According to LC-ωPBE, α-Cd3P2 (P42/nmc) (on the r2SCAN structure) has a calculated band-gap energy of 5.01 eV. Measurements on it find a band gap of 0.5 eV (bulk). At the r2SCAN level, Be4Mg2SeTe5 (Cm) (at 3 GPa) shows a lattice parameter a of 13.50 Å, a b-axis lattice constant of 4.041 Å, a unit-cell parameter c of 11.64 Å, a density ρ of 4.659 g/cm3, a ⟨d_NN⟩ of 2.401 Å and a shortest Te–X distance (X in the first shell) of 2.375 Å. At the r2SCAN+rVV10 level, alpha-BiBr (C2/m, monoclinic) (at 300 K) shows a median free path of the heat carriers of 7.4 nm, a κ-weighted median phonon speed of 1.1 km s⁻¹ and a median relaxation time of heat-carrying phonons of 8.3 ps. At the r2SCAN and r2SCAN+rVV10 level, AgAlTeSe (Cc, monoclinic) (remark: signs depend on the cell's orientation) shows an electro-optical coefficient r42 of -2.98 pm/V, an electro-optical coefficient r51 of 2.89 pm/V, an electro-optical coefficient r23 of -2.64 pm/V, an electro-optical coefficient r13 of 2.55 pm/V, an electro-optical coefficient r53 of 1.12 pm/V and an electro-optical coefficient r11 of 0.97 pm/V. At the r2SCAN+SOC level, La3AuSiS7 (P6_3, hexagonal) shows a valence-band spin splitting of 9 meV and a CB spin splitting of 0.00 meV. According to r2SCAN with HSE06 band edges, antisite Hf on the Zr sublattice (Hf_Zr) in Hf3ZrO8 (P1, triclinic) (in the growth that favours it most) (remark: further charges may be stable; Its formation energy is below zero at every Fermi level, so either the crystal takes up this defect in bulk, or a competing phase that would limit it isn't listed) has a formation energy in the 0 charge state with the Fermi level at the valence band maximum of -0.17 eV. According to PBEsol+DMFT, MnTe (P42/mnm) (remark: not the ground state) has a maximum dynamically screened moment of a d shell in the paramagnetic state of 4.818 μ_B and a largest equal-time local magnetic moment of any d shell of 4.836 μ_B. According to PBEsol, GeC (P4_2/mnm, tetragonal) (remark: without LO-TO splitting) has a highest optical phonon frequency at Γ of 810 cm-1. According to r2SCAN+rVV10, Ba5CaTe6 (C2/m) has a main component V_zz of the EFG tensor at Ca of -0.045 ×10²¹ V/m², a (V_xx − V_yy)/V_zz at the Ca site of 0.12, an unsigned quadrupole coupling constant (QCC) of Ca of 0.044 MHz and a position of the highest-frequency peak in the calcium NQR spectrum of 0.009 MHz. At the r2SCAN level, BaCaCu2P2 (P-3m1, trigonal) shows a main component V_zz of the EFG tensor at Ba of -11.7 ×10²¹ V/m², a (V_xx − V_yy)/V_zz at the Ba site of 0.00, an unsigned quadrupole coupling constant (QCC) of Ba of 67.0 MHz, a position of the highest-frequency peak in the barium NQR spectrum of 33.5 MHz, a main component V_zz of the EFG tensor at Ca of -0.45 ×10²¹ V/m² and a (V_xx − V_yy)/V_zz at the Ca site of 0.00. According to r2SCAN, Ca2MgNi9 (R-3m, rhombohedral) has a main component V_zz of the EFG tensor at Ca of -0.11 ×10²¹ V/m², a (V_xx − V_yy)/V_zz at the Ca site of 0.00, an unsigned quadrupole coupling constant (QCC) of Ca of 0.104 MHz, a position of the highest-frequency peak in the calcium NQR spectrum of 0.022 MHz, a main component V_zz of the EFG tensor at Mg of 1.32 ×10²¹ V/m² and a (V_xx − V_yy)/V_zz at the Mg site of 0.00. According to r2SCAN+rVV10, PbPtS3 (Pnma, orthorhombic) has a density ρ of 8.00 g/cm3 and a cohesive energy E_c of 4.20 eV atom⁻¹. According to LDA, BaPt2In (R-3m, rhombohedral) has an enthalpy of formation of -0.64 eV atom⁻¹. At the r2SCAN+rVV10 level, RbBiCdTe3 (P2_1/m, monoclinic) shows an unsigned quadrupole coupling constant (QCC) of Bi of 110 MHz, a position of the highest-frequency peak in the bismuth NQR spectrum of 18.3 MHz, a main component V_zz of the EFG tensor at Cd of -3.30 ×10²¹ V/m² and a (V_xx − V_yy)/V_zz at the Cd site of 0.50. At the r2SCAN level, V2Sn (I4/mmm, tetragonal) (+2% biaxial strain in the (100) plane, other dimensions held) shows a minimum optical phonon frequency ω_min at the Γ point (imaginary modes negative) of 164.3 cm-1. At the r2SCAN level, glassy LaSiTaON (18.1 at.% La, 15.3 at.% Si, 5.9 at.% Ta, 37 at.% O and 23.7 at.% N) (remark: a learned potential made the glass) shows an energy of formation of -2.518 eV atom⁻¹.